Calculated properties

Formula & Space group & Theory & Cell volume V (Z = 2) [Å³] \\
\hline
Cu3InS4 & I-42m & r2SCAN+rVV10 & 302.4 \\